First-principles data

| formula | symmetry | case | functional | result | observed |
|---|---|---|---|---|---|
| rhombohedral BaMg(CO<sub>3</sub>)<sub>2</sub> (barium magnesium carbonate) | R-3 | F substitutional on O (FO), in the growth regime where the defect forms most readily | r²SCAN with HSE06 band edges | formation energy E<sub>f</sub> of the defect with charge +1 for a Fermi level at the top of the valence band -0.89 eV; formation energy E<sub>f</sub> of the defect with charge 0 for a Fermi level at the top of the valence band 2.32 eV; formation energy E<sub>f</sub> of the defect with charge -1 for a Fermi level at the top of the valence band 5.74 eV | - |
| monoclinic CaO<sub>2</sub> (calcium peroxide) | C2/c | (110)-oriented surface, top layer CaO, then 2 O | r²SCAN | specific surface energy 1.52 J m-2 | - |
| monoclinic Cs<sub>3</sub>Mn<sub>2</sub>O<sub>4</sub> | P2<sub>1</sub>/c | - | r²SCAN+U | heat of formation -1.75 eV per atom | - |
| KPt6AgB2 | P6/mmm | - | r²SCAN | ρλ along the worst axis 14.2 ×10⁻¹⁶ Ω m² | - |
| Fe4Rh | C2/m | - | r²SCAN | average QTAIM charge of Fe 0.17 e; average QTAIM charge of Rh -0.70 e | - |
| orthorhombic Mg<sub>2</sub>BN<sub>2</sub>Cl | Pbca | - | r²SCAN | shear modulus of elasticity 33.3 GPa; elastic modulus 87.4 GPa; Poisson ratio (ν) 0.31; D<sub>calc</sub> 2.39 g cm⁻³; bulk modulus B 75.5 GPa; elastic anisotropy index Aᵁ 0.54 | Mg2BN2Cl (orthorhombic): density 2.385 g/cm³ (powder, X-ray density) |
| trigonal ZrSnPtSe<sub>6</sub> | P3m1 | +3% (0001) biaxial strain, out-of-plane dimension fixed | HSE06+D3 | calculated lowest direct band-gap energy E<sub>dir</sub> 1.320 eV; E(ε) − E(0) 21.38 meV per atom; half-trace of the in-plane stress tensor (compression negative) 4.317 GPa | - |
| tetragonal Al<sub>2</sub>BiAs | P-4m2 | - | ensemble Monte Carlo (on r²SCAN's valleys corrected by HSE06) | percentage fall in electron velocity from its maximum on doubling the field 11 %; peak electron drift velocity 1.73 10⁷ cm/s; applied field needed to bring electrons to 90% of their highest drift velocity 3.7 kV/cm; Monte Carlo electron mobility along the field 7900 cm²/Vs | - |